Simulation summary

formula & space group & functional & computed band gap E$_{g}$ [eV] \\
\hline
CaP2 & Pna21 & HSE06 & 1.8 \\